DFT results

According to MACE-MPA-0 (machine-learned potential), R8 Ge has a unit cell volume (hexagonal axes, 24 atoms) of 518.4 Å³ and a volume per atom of 21.60 Å³. According to r2SCAN, Mn3Fe (space group P4/mmm) has a volume of the conventional unit cell of 52.32 Å³ and a number of atoms in the cell of 4. According to AM05, LiY2Si2 (space group P4/mbm, #127) has a unit cell volume of 207.9 Å³, a number of atoms in the cell of 10 and a volume per atom of 20.79 Å³. According to HSE06, CoRuTa (space group P63/mmc, #194) has a volume of the conventional unit cell (6 atoms) of 80.62 Å³. At the PET-OMat-S+D3(BJ) (machine-learned potential) level, InBiSb2S6 (space group Cm, #8) shows a unit cell volume of 477.1 Å³ and a number of formula units Z of 2. According to LDA, LiPdGa2 (space group Fm-3m) has a unit-cell volume (Z = 4) of 218.2 Å³. According to r2SCAN, BeMgTe2 (space group I-42d, #122) has a unit cell volume (16 atoms) of 443.8 Å³ and a volume per atom of 27.74 Å³. At the optB88-vdW level, chalcopyrite SnCdAs2 shows a conventional cell volume of 466.1 Å³, a number of formula units Z of 4 and a volume per atom of 29.13 Å³. According to rev-vdW-DF2, γ-GeTe (space group Pnma, #62) has a volume of the conventional unit cell of 216.2 Å³ and a number of atoms in the cell of 8. According to PBE+D3(BJ), BiSbSeTe2 (space group R3m) has a unit-cell volume (hexagonal axes, Z = 3) of 460.2 Å³. According to PBE, MgCdZn2Se4 (space group Pm) has a cell volume V of 207.4 Å³ and a number of formula units Z of 1. At the HSE06 level, YFeIn5 (space group P4/mmm) shows a unit-cell volume of 162.9 Å³ and a number of formula units Z of 1. At the r2SCAN+rVV10 level, CrLi3I4Br2 (space group C2, #5) shows a volume of the conventional unit cell (Z = 2) of 563.2 Å³. According to r2SCAN, Ga4LaSr (space group P6/mmm, #191) has a unit-cell volume (6 atoms) of 148.7 Å³ and a volume per atom of 24.78 Å³. At the PET-MAD-S 1.6 (machine-learned potential) level, In2NAs (space group P3m1) shows a volume of the conventional unit cell (Z = 1) of 85.76 Å³. According to HSE06, ScInLa2Se6 (space group Pm) has a unit cell volume (10 atoms) of 281.3 Å³ and a volume per atom of 28.13 Å³. At the GFN1-xTB (tight binding) level, Sn3Ge2Si7 (space group Cm, #8) shows a volume of the conventional unit cell of 581.5 Å³ and a number of formula units Z of 2. According to PET-OMat-S (machine-learned potential), WNbTaC3 (space group P-6, #174) has a conventional cell volume (Z = 1) of 71.46 Å³. According to vdW-DF-cx, Si2Te (space group Cmcm, #63) has a cell volume of 303.7 Å³ and a number of atoms in the cell of 12. According to PBEsol, ZnScGe (space group P-62m, #189) has a cell volume V of 153.1 Å³ and a number of atoms in the cell of 9. At the r2SCAN level, Ga4InAs2Sb3 (space group R3m, #160) shows a conventional cell volume (hexagonal axes) of 826.4 Å³ and a number of formula units Z of 3. At the HSE06 level, Hg2CdZnSeTe3 (space group Pmm2, #25) shows a conventional cell volume of 256.3 Å³ and a number of atoms in the cell of 8. At the r2SCAN level, SiGeO4 (space group P21, #4) shows a cell volume (12 atoms) of 184.8 Å³. At the LAK level, C15 Rh2Ho shows a unit cell volume (Z = 8) of 436.6 Å³. At the PET-OMAD-S (machine-learned potential) level, RuIrMo6Nb8 (space group Fmmm, #69) shows a unit cell volume of 1032 Å³ and a number of formula units Z of 4. According to optB86b-vdW, Zn2PN3 (space group Cmc21, #36) has a cell volume (Z = 4) of 253.4 Å³. According to BLYP+D3, Se2S (space group C2) has a unit cell volume of 164.3 Å³ and a number of atoms in the cell of 6. According to r2SCAN, Hf4Ca3SrSb8 (space group R-3m, #166) has a volume of the conventional unit cell (hexagonal axes) of 1370 Å³, a number of formula units Z of 3 and a volume per atom of 28.55 Å³. According to r2SCAN, TiHf2Sr2KON5 (space group P4/nmm, #129) has a unit cell volume of 385.9 Å³ and a number of atoms in the cell of 24. At the HSE06 level, PtRu2Nb (space group P4/mmm, #123) shows a unit-cell volume of 58.12 Å³, a number of formula units Z of 1 and a volume per atom of 14.53 Å³. According to HSE06, La4GePTe2 (space group Cmmm) has a volume of the conventional unit cell (16 atoms) of 503.1 Å³ and a volume per atom of 31.44 Å³. At the r2SCAN level, Cu3BaO4 (space group P4/mmm, #123) shows a unit cell volume of 119.5 Å³, a number of formula units Z of 1 and a volume per atom of 14.94 Å³.